Cs2CuU3O12 [R-3m] / r²SCAN / energy above the convex hull: 77 meV per atom / atomisation energy per atom: 5.69 eV per atom / N(EF): 0.39 per eV per atom / band-structure Sommerfeld coefficient γ_band: 16.7 mJ/(mol K²) / ρ_calc: 6.53 g/cc / energy of formation including the spin-orbit interaction: -2.657 eV per atom
hexagonal Ba-Mg-Ag compound BaMg6Ag4 [P-6m2, No. 187] / r²SCAN / energy above the convex hull: 31 meV per atom / atomisation energy per atom: 2.33 eV per atom / N(EF): 0.62 per eV per atom / band-structure Sommerfeld coefficient γ_band: 16.1 mJ/(mol K²) / ρ_calc: 4.73 g/cc
tetragonal Fe-Zn compound Fe5Zn4 [I4/mmm, No. 139] / r²SCAN / energy above the convex hull: 34 meV per atom / atomisation energy per atom: 3.23 eV per atom / N(EF): 0.55 per eV per atom / band-structure Sommerfeld coefficient γ_band: 11.79 mJ/(mol K²) / ρ_calc: 7.97 g/cc
cubic cesium potassium lead fluoride Cs4KPb3F12 [Im-3m, No. 229] / r²SCAN / energy above the convex hull: 36 meV per atom / atomisation energy per atom: 3.82 eV per atom / N(EF): 0.27 per eV per atom / band-structure Sommerfeld coefficient γ_band: 12.8 mJ/(mol K²) / ρ_calc: 5.38 g/cc / energy of formation including the spin-orbit interaction: -2.638 eV per atom
orthorhombic strontium ruthenium rhodium boride Sr2Ru2Rh3B4 [Fmmm, No. 69] / r²SCAN / energy above the convex hull: 16 meV per atom / atomisation energy per atom: 5.72 eV per atom / N(EF): 0.44 per eV per atom / band-structure Sommerfeld coefficient γ_band: 11.3 mJ/(mol K²) / ρ_calc: 7.65 g/cc
CrNi5 [Cmmm] / r²SCAN / energy above the convex hull: 28 meV per atom / atomisation energy per atom: 4.43 eV per atom / N(EF): 1.00 per eV per atom / band-structure Sommerfeld coefficient γ_band: 14.10 mJ/(mol K²) / ρ_calc: 8.82 g/cc
monoclinic nickel manganese iron selenide NiMnFeSe3 [P21/m, No. 11] / r2SCAN+rVV10 / energy above the convex hull: 87 meV per atom / atomisation energy per atom: 4.04 eV per atom / N(EF): 0.53 per eV per atom / band-structure Sommerfeld coefficient γ_band: 7.44 mJ/(mol K²) / ρ_calc: 5.70 g/cc
orthorhombic Ti-Nb-Ir compound Ti3Nb2Ir [Cmmm, No. 65] / r²SCAN / energy above the convex hull: 49 meV per atom / atomisation energy per atom: 6.03 eV per atom / N(EF): 1.03 per eV per atom / band-structure Sommerfeld coefficient γ_band: 14.52 mJ/(mol K²) / ρ_calc: 8.83 g/cc / energy of formation including the spin-orbit interaction: -0.361 eV per atom
tetragonal Ti-Zn compound Ti2Zn3 [I4/mmm, No. 139] / r²SCAN / energy above the convex hull: 34 meV per atom / atomisation energy per atom: 3.00 eV per atom / N(EF): 0.37 per eV per atom / band-structure Sommerfeld coefficient γ_band: 4.35 mJ/(mol K²) / ρ_calc: 6.45 g/cc
monoclinic strontium zinc silicide Sr2ZnSi [P21/m, No. 11] / r²SCAN / energy above the convex hull: 30 meV per atom / atomisation energy per atom: 2.83 eV per atom / N(EF): 0.10 per eV per atom / band-structure Sommerfeld coefficient γ_band: 0.92 mJ/(mol K²) / ρ_calc: 3.78 g/cc
tetragonal zirconium copper silicide ZrCu6Si2 [P4/mmm, No. 123] / r²SCAN / energy above the convex hull: 44 meV per atom / atomisation energy per atom: 4.52 eV per atom / N(EF): 0.35 per eV per atom / band-structure Sommerfeld coefficient γ_band: 7.38 mJ/(mol K²) / ρ_calc: 7.48 g/cc
cubic Ba-Ca-Mg-Zn compound BaCaMgZn [F-43m, No. 216] / r²SCAN / energy above the convex hull: 107 meV per atom / atomisation energy per atom: 1.89 eV per atom / N(EF): 0.80 per eV per atom / band-structure Sommerfeld coefficient γ_band: 7.60 mJ/(mol K²) / ρ_calc: 3.39 g/cc